Calculated properties

Within r2SCAN, Co2MnSn (space group Fm-3m) (elements: metals) is found to have a lowest antisite pair formation energy of 0.79 eV.